Simulation summary

- triclinic Br$_4$CuV [P$\bar{1}$, No. 2]: r²SCAN+U+rVV10 density 4.82 g/cm³
- tetragonal EuGeLi$_2$S$_4$ [I$\bar{4}$2m, No. 121]: DFT (PBE) density 3.66 g/cm³, energy above competing phases -13 meV/atom, cohesive energy 3.88 eV/atom [experiment: density 3.694 g/cm³ (tetragonal, 173 K, calculated from X-ray cell)]